At the r²SCAN+U level, MnRhTeO₆ (space group P3̄1c) (at 300 K) shows a median speed of the phonons responsible for heat conduction along the easiest heat-flow direction of 2.8 km s⁻¹ and a median τ_ph (heat carriers, highest-κ direction) of 9.9 ps.
At the r²SCAN+rVV10 level, Ba₆TeSe₄ (space group Cmcm) (at 300 K) shows a median speed of the phonons responsible for heat conduction along the easiest heat-flow direction of 1.2 km s⁻¹ and a median τ_ph (heat carriers, highest-κ direction) of 12 ps.
At the r²SCAN+rVV10 level, InGeSe (space group R3̄m) (at 300 K) shows a median speed of the phonons responsible for heat conduction along the easiest heat-flow direction of 1.5 km s⁻¹ and a median τ_ph (heat carriers, highest-κ direction) of 54 ps.
According to r2SCAN, NaAlP₂S₆ (space group Fdd2) (at 300 K) has a median speed of the phonons responsible for heat conduction along the easiest heat-flow direction of 2.2 km s⁻¹ and a median τ_ph (heat carriers, highest-κ direction) of 9.6 ps.
At the r2SCAN level, BaSm₂O₄ (space group Pnma) (at 600 K) shows a median heat-carrier speed in the least thermally conductive direction of 1.9 km s⁻¹ and a median lifetime of phonons carrying heat along the worst-conducting direction of 8.3 ps.
According to r²SCAN+U, NiAu2GaO6 (space group C2/c) (at 600 K) has a median heat-carrier speed in the least thermally conductive direction of 1.6 km s⁻¹ and a median lifetime of phonons carrying heat along the worst-conducting direction of 8.2 ps.
At the r²SCAN+rVV10 level, ThSe₃ (space group P2₁/m) (at 300 K) shows a median heat-carrier speed in the least thermally conductive direction of 0.96 km s⁻¹ and a median lifetime of phonons carrying heat along the worst-conducting direction of 53 ps.
At the r2SCAN level, CsPt(SO₄)₂ (space group P1̄) (at 300 K) shows a median speed of the phonons responsible for heat conduction along the easiest heat-flow direction of 1.5 km s⁻¹.
At the r2SCAN level, Al₄GeO₈ (space group C2/m) (at 300 K) shows a median heat-carrier speed in the least thermally conductive direction of 3.1 km s⁻¹ and a median lifetime of phonons carrying heat along the worst-conducting direction of 15 ps.
According to r2SCAN, β-Y₂NCl₃ (at 300 K) has a median heat-carrier speed in the least thermally conductive direction of 1.2 km s⁻¹ and a median lifetime of phonons carrying heat along the worst-conducting direction of 15 ps.
According to r²SCAN+rVV10, RbMgI3 (space group Pnma) (at 300 K) has a median speed of the phonons responsible for heat conduction along the easiest heat-flow direction of 1.1 km s⁻¹ and a median τ_ph (heat carriers, highest-κ direction) of 4.2 ps.
According to r²SCAN+rVV10, Cu₂WSe₄ (space group I4̄2m) (at 600 K) has a median speed of the phonons responsible for heat conduction along the easiest heat-flow direction of 1.3 km s⁻¹ and a median τ_ph (heat carriers, highest-κ direction) of 10 ps.
At the r²SCAN+rVV10 level, Ca₃SnSe₄ (space group P4/mmm) (at 300 K) shows a median heat-carrier speed in the least thermally conductive direction of 1.8 km s⁻¹ and a median lifetime of phonons carrying heat along the worst-conducting direction of 7.0 ps.
According to r²SCAN+U, LiU₃O₈ (space group Amm2) (at 600 K) has a median heat-carrier speed in the least thermally conductive direction of 1.9 km s⁻¹ and a median lifetime of phonons carrying heat along the worst-conducting direction of 4.3 ps.
At the r²SCAN+rVV10 level, Cs2CuNbSe4 (space group Fddd) (at 300 K) shows a median speed of the phonons responsible for heat conduction along the easiest heat-flow direction of 1.4 km s⁻¹ and a median τ_ph (heat carriers, highest-κ direction) of 5.6 ps.
According to r²SCAN+U, AgCoRhF₆ (space group P312) (at 300 K) has a median heat-carrier speed in the least thermally conductive direction of 1.2 km s⁻¹ and a median lifetime of phonons carrying heat along the worst-conducting direction of 5.0 ps.
At the r²SCAN+rVV10 level, BaAgScTe₃ (space group P2₁/m) (at 300 K) shows a median speed of the phonons responsible for heat conduction along the easiest heat-flow direction of 1.3 km s⁻¹ and a median τ_ph (heat carriers, highest-κ direction) of 10 ps.
According to r²SCAN+U, SrVMoO₆ (space group P1) (at 600 K) has a median heat-carrier speed in the least thermally conductive direction of 1.9 km s⁻¹ and a median lifetime of phonons carrying heat along the worst-conducting direction of 3.1 ps.
At the r²SCAN+rVV10 level, Te₄O₉ (space group R3̄) (at 300 K) shows a median speed of the phonons responsible for heat conduction along the easiest heat-flow direction of 1.7 km s⁻¹ and a median τ_ph (heat carriers, highest-κ direction) of 14 ps.
At the r²SCAN+rVV10 level, CsYCdTe3 (space group Cmcm) (at 300 K) shows a median heat-carrier speed in the least thermally conductive direction of 0.73 km s⁻¹ and a median lifetime of phonons carrying heat along the worst-conducting direction of 13 ps.
According to r2SCAN, RbPt(SO₄)₂ (space group P1̄) (at 300 K) has a median speed of the phonons responsible for heat conduction along the easiest heat-flow direction of 1.5 km s⁻¹ and a median τ_ph (heat carriers, highest-κ direction) of 3.3 ps.
At the r²SCAN+rVV10 level, PdSO₃ (space group P2₁/m) (at 300 K) shows a thermal-conductivity-weighted median phonon group velocity of 3.3 km s⁻¹.
At the r²SCAN+rVV10 level, WMo3Te2S6 (space group P-6m2) (at 600 K) shows a median speed of the phonons responsible for heat conduction along the easiest heat-flow direction of 2.6 km s⁻¹ and a median τ_ph (heat carriers, highest-κ direction) of 18 ps.
At the r²SCAN+rVV10 level, Pt₂SnSe₆ (space group C2/m) (at 300 K) shows a median heat-carrier speed in the least thermally conductive direction of 0.98 km s⁻¹ and a median lifetime of phonons carrying heat along the worst-conducting direction of 89 ps.
At the r²SCAN+rVV10 level, BaTbAgTe₃ (space group Cmcm) (at 300 K) shows a median heat-carrier speed in the least thermally conductive direction of 1.4 km s⁻¹ and a median lifetime of phonons carrying heat along the worst-conducting direction of 28 ps.
At the r2SCAN level, BiAuO₃ (space group Pbcm) (at 300 K) shows a median heat-carrier speed in the least thermally conductive direction of 1.2 km s⁻¹ and a median lifetime of phonons carrying heat along the worst-conducting direction of 4.4 ps.
At the r²SCAN+rVV10 level, 3R-ZrCl₂ (space group R3m) (at 300 K) shows a median speed of the phonons responsible for heat conduction along the easiest heat-flow direction of 2.8 km s⁻¹ and a median τ_ph (heat carriers, highest-κ direction) of 18 ps.
According to r²SCAN+rVV10, PbS (space group Pnma) (at 300 K) has a median heat-carrier speed in the least thermally conductive direction of 0.82 km s⁻¹ and a median lifetime of phonons carrying heat along the worst-conducting direction of 9.8 ps.
At the r2SCAN level, Zr₃Al₄C₆ (space group R3̄m) (at 600 K) shows a median speed of the phonons responsible for heat conduction along the easiest heat-flow direction of 2.9 km s⁻¹ and a median τ_ph (heat carriers, highest-κ direction) of 3.7 ps.
At the r2SCAN level, NaZnHSe (space group R-3m) (at 300 K) shows a median heat-carrier speed in the least thermally conductive direction of 1.4 km s⁻¹ and a median lifetime of phonons carrying heat along the worst-conducting direction of 7.8 ps.
At the r2SCAN level, ZrNF (space group P2₁/c) (at 600 K) shows a median speed of the phonons responsible for heat conduction along the easiest heat-flow direction of 3.2 km s⁻¹ and a median τ_ph (heat carriers, highest-κ direction) of 0.84 ps.
At the r²SCAN+rVV10 level, Mg₂Ga₂S₅ (space group P3̄m1) (at 300 K) shows a median speed of the phonons responsible for heat conduction along the easiest heat-flow direction of 2.4 km s⁻¹ and a median τ_ph (heat carriers, highest-κ direction) of 15 ps.